DFT (PBE) gives cubic Ga3Hf5Ni8 (space group Pm-3m, cubic) an incompressibility of 150 GPa.
r2SCAN+rVV10 predicts that tetragonal AcH6Th2 (space group I4/mmm, tetragonal) has an incompressibility of 83 GPa.
MACE-MPA-0 (machine-learned potential) predicts that trigonal Al3CoCu (space group P3m1, trigonal) has an incompressibility of 135 GPa.
r2SCAN meta-GGA predicts that orthorhombic O4PdSb (space group Cmmm, orthorhombic) has an incompressibility of 200 GPa.
r2SCAN meta-GGA predicts that tetragonal Bi2KZn (space group I4/mmm, tetragonal) has an incompressibility of 24 GPa.
DFT (PBE) gives cubic Nb7Sn (space group Im-3m, cubic) an incompressibility of 168 GPa.
DFT (PBEsol) predicts that hcp Hf (space group P6_3/mmc, hexagonal) has an incompressibility of 115 GPa. Experiment gives it a bulk modulus of 108.85 GPa (298 K).
r2SCAN+rVV10 predicts that tetragonal AuI2K (space group I-42m, tetragonal) has an incompressibility of 13 GPa.